* Rb2YScSe2S2 (P2/m): DFT (LDA) formation energy from the elements -1.8 eV/atom
* Zr2NbTe4 (C2/m): r²SCAN+rVV10 formation energy from the elements -0.9 eV/atom
* Dy2HfO5 (Cmcm): DFT-r2SCAN formation energy from the elements -3.9 eV/atom
* LaNi (P6_3/mmc): BEEF-vdW formation energy from the elements -0.3 eV/atom [observed: LaNi (Cmcm): formation enthalpy -49.6 kJ/mol, or -0.257 eV/atom (298 K, high temperature calorimetry)]
* Fe2Pd4CuAg (P4/mmm), 1 + 1 superlattice: MACE-MPA-0 (machine-learned potential) formation energy from the elements -0.1 eV/atom
* Ba4Cu3O6(CO3) (Imm2): r²SCAN+U formation energy from the elements -2.1 eV/atom
* Tl2PbVO4 (P21/m): r²SCAN+U formation energy from the elements -1.5 eV/atom
* BaAgIn6 (P4/mmm): DFT-r2SCAN formation energy from the elements -0.4 eV/atom